At the r2SCAN+D4 level, Si<sub>2</sub>H<sub>5</sub>Cl<sub>2</sub> (P1, no. 1) shows a density of 1.31 g/cm³.